{"compound": "monoclinic ordered Zn0.5Cd0.5S0.5Se0.375Te0.125", "space_group": "Pm, no. 6", "method": "Stillinger-Weber (force field)", "volume of the conventional unit cell (16 atoms) [Å³]": 390.9}
{"compound": "rhombohedral Al4CdSb4S", "space_group": "R3m, no. 160", "method": "r²SCAN+rVV10", "volume of the conventional unit cell (hexagonal axes, Z = 3) [Å³]": 850.8}
{"compound": "tetragonal IrTh3Te2", "space_group": "P4/mmm, no. 123", "method": "r²SCAN", "volume of the conventional unit cell [Å³]": 161.7, "number of atoms in the cell": 6}
{"compound": "KNb4O5F", "space_group": "P4/mmm", "method": "r²SCAN", "volume of the conventional unit cell [Å³]": 145.1, "number of formula units Z": 1, "volume per atom [Å³]": 13.19}
{"compound": "hexagonal PbCu3", "space_group": "P-6m2, no. 187", "method": "GGA-PBEsol", "volume of the conventional unit cell [Å³]": 68.35, "number of formula units Z": 1}
{"compound": "tetragonal CrCs2Br4", "space_group": "I4/mmm, no. 139", "method": "r²SCAN+U", "volume of the conventional unit cell [Å³]": 616.3, "number of atoms in the cell": 14, "volume per atom [Å³]": 44.02}
{"compound": "rhombohedral ZnRh3Sm2", "space_group": "R-3m, no. 166", "method": "r²SCAN", "volume of the conventional unit cell (hexagonal axes) [Å³]": 324.4, "number of formula units Z": 3}
{"compound": "rhombohedral Y4Se3", "space_group": "R-3m, no. 166", "method": "PET-OMat-S (machine-learned potential)", "volume of the conventional unit cell (hexagonal axes) [Å³]": 543.2, "number of formula units Z": 3}
{"compound": "cubic ZnGaYLa", "space_group": "F-43m, no. 216", "method": "PBEsol+SOC", "volume of the conventional unit cell [Å³]": 380.2, "number of atoms in the cell": 16}
{"compound": "Bi6HgO4(AsO4)4", "space_group": "P-1", "method": "r²SCAN", "volume of the conventional unit cell [Å³]": 449.2, "number of formula units Z": 1, "volume per atom [Å³]": 14.49}
{"compound": "Al5NAs2Sb2", "space_group": "R3m", "method": "r²SCAN", "volume of the conventional unit cell (hexagonal axes, 30 atoms) [Å³]": 681.8}
{"compound": "monoclinic C16H12BClN2", "space_group": "P21, no. 4", "method": "r²SCAN+rVV10", "volume of the conventional unit cell (64 atoms) [Å³]": 617.0}